Simulation summary

compound  symmetry  method  remark  result
AsCd2P3Sn2  P1, triclinic  r²SCAN  -  volume of the unit cell 209.5 Å³; number of formula units Z 1
Lu6PS4  Cmcm, orthorhombic  PET-OMAD-S (machine-learned potential)  -  unit cell volume (Z = 4) 862.0 Å³
MoO3Y  Pnma, orthorhombic  r2SCAN+U+rVV10  -  unit cell volume (Z = 4) 245.2 Å³
OSZr  P3m1, trigonal  LDA  -  unit cell volume (3 atoms) 47.90 Å³
BaIn2Ir  Cmcm, orthorhombic  MACE-MPA-0 (machine-learned potential)  -  unit cell volume 428.5 Å³; number of atoms in the cell 16; volume per atom 26.78 Å³
IrSiTb  Pnma, orthorhombic  r²SCAN  -  cell volume V (12 atoms) 215.5 Å³
CoF3  C2/m  HSE  -  cell volume V (32 atoms) 422.7 Å³
Bi2Sb2Se3Te3  Cm, monoclinic  PBE+D3(BJ)  -  unit cell volume (20 atoms) 597.0 Å³
C18H10Te4  P-1, triclinic  r2SCAN+D3(BJ)-ATM  -  unit cell volume 420.4 Å³; number of formula units Z 1; volume per atom 13.14 Å³
BiSSc2  Pmmn, orthorhombic  GGA-PBEsol  -  unit cell volume (Z = 2) 173.1 Å³
Zr3Nb3Ge2Si  P-62m  r²SCAN  -  unit-cell volume (9 atoms) 166.4 Å³
Ba2CuTaTe5  P1  r²SCAN  -  unit cell volume 577.4 Å³; number of formula units Z 2; volume per atom 32.08 Å³
TaV2N  C2/m  r2SCAN+rVV10  -  unit cell volume 97.93 Å³; number of formula units Z 2
AlCr2Mn3  P4/mmm, tetragonal  MACE-MPA-0 (machine-learned potential)  -  volume of the conventional unit cell 70.56 Å³; number of atoms in the cell 6; volume per atom 11.76 Å³
MoFe2AuN  P4/mmm  LAK  doubtful  conventional cell volume (5 atoms) 66.83 Å³
HgS2Zn  Pna21, orthorhombic  r2SCAN+rVV10  -  unit-cell volume 355.1 Å³; number of formula units Z 4
IrLiTe2  P-3m1, trigonal  HSE  -  volume of the conventional unit cell (4 atoms) 86.82 Å³
Al6Rh4TaTi  I4/mmm, tetragonal  r²SCAN  -  conventional cell volume (Z = 2) 341.4 Å³
MnCo5  Cmmm  PET-OMat-S (machine-learned potential)  -  cell volume (Z = 2) 134.0 Å³; volume per atom 11.16 Å³
CoGaMn2  F-43m, cubic  r²SCAN  -  unit-cell volume (Z = 4) 202.9 Å³; volume per atom 12.68 Å³
TaNbAsP  Cm  GGA-PBEsol  -  volume of the conventional unit cell 261.0 Å³; number of atoms in the cell 16; volume per atom 16.31 Å³
Mg2NiP2  Cmcm, orthorhombic  r2SCAN+rVV10  -  conventional cell volume 329.2 Å³; number of atoms in the cell 20
Ca2Ge2P2Pd3Rh  C2, monoclinic  r²SCAN  -  unit cell volume (20 atoms) 348.9 Å³
As3GaIn4P2  I-4m2, tetragonal  LDA  -  unit cell volume 507.3 Å³; number of atoms in the cell 20; volume per atom 25.36 Å³
S3SeY4  P63/mmc, hexagonal  r²SCAN  -  volume of the conventional unit cell 349.9 Å³; number of formula units Z 2
rock-salt MnTe  Fm-3m  GGA-PBE  not the ground state  conventional cell volume 189.3 Å³; number of atoms in the cell 8
NbO2  P63/mmc, hexagonal  rev-vdW-DF2  -  cell volume 148.9 Å³; number of formula units Z 4
ISi2  R-3m, rhombohedral  rev-vdW-DF2  -  unit cell volume (hexagonal axes, 18 atoms) 483.7 Å³
zircon-type YAsO4  I41/amd  r²SCAN  -  unit cell volume (24 atoms) 314.9 Å³
In2Se24Sm11Tl11  P-3m1, trigonal  r2SCAN+rVV10  -  volume of the conventional unit cell (Z = 1) 1415 Å³; volume per atom 29.48 Å³
BaZnAl  Pnma  r2SCAN+rVV10  -  unit-cell volume 307.3 Å³; number of formula units Z 4
AlS  R-3m, rhombohedral  r2SCAN+rVV10  -  conventional cell volume (hexagonal axes) 261.8 Å³; number of atoms in the cell 12